| compound | space group | system | theory | remark | result |
|---|---|---|---|---|---|
| Ca3Au8Bi | R3m | - | r2SCAN | - | electrons per atom (filled shells, Au 5d) 9.8; band centre from the Fermi level (filled shells, Au 5d) -4.68 eV; electrons per atom (filled shells, Bi 6s) 1.9; band centre from the Fermi level (filled shells, Bi 6s) -10.88 eV; electrons per atom (filled shells, Bi 6p) 4.0; band centre from the Fermi level (filled shells, Bi 6p) -2.58 eV |
| AgPb$_2$NpS$_5$ | Cmc2$_1$, no. 36 | - | r²SCAN+rVV10 | - | mean Bader charge (Ag) 0.40 e; mean Bader charge (Pb) 1.11 e; mean Bader charge (Np) 1.99 e; mean Bader charge (S) -0.92 e |
| NaFeAs$_2$O$_7$ | C2, no. 5 | - | r²SCAN+U shifted to the HSE06 gap | - | refractive index at long wavelengths 1.83; electronic permittivity 3.35; refractive index at 589 nm 1.87; birefringence at long wavelengths 0.035; birefringence at 589 nm 0.036; Abbe number 25 |
| SrLaMgTaO$_6$ | Pc, no. 7 | Zr incorporated on the La sublattice | HSE06 | - | transition level above valence band (+1/-1) 4.94 eV; transition level below conduction band (+1/-1) 0.86 eV |
| Ba$_2$MgPt$_4$Sb$_3$ | P$\bar{4}$m2, no. 115 | - | r2SCAN | - | field gradient Vzz (Ba) -1.90 ×10²¹ V/m²; field gradient's asymmetry (Ba) 0.28; quadrupole coupling size (Ba) 10.8 MHz; highest NQR line (Ba) 5.48 MHz; field gradient Vzz (Mg) 1.28 ×10²¹ V/m²; field gradient's asymmetry (Mg) 0.00 |
| NaPrCu$_2$F$_8$ | I422, no. 97 | - | HSE06 | 4f levels left out | calculated least direct gap 5.64 eV |
| K$_2$AgEuCl$_6$ | R$\bar{3}$m, no. 166 | - | r²SCAN+rVV10 | - | volume 29.8 Å³ per atom |
| Cu$_2$Al$_2$Se$_3$S | C2, no. 5 | N incorporated on the Se sublattice, site 4c at 0.25 0.73 0.75 | DD-RSH-CAM | further charges may be stable | transition level above valence band (0/-1) 1.20 eV; transition level below conduction band (0/-1) 2.01 eV |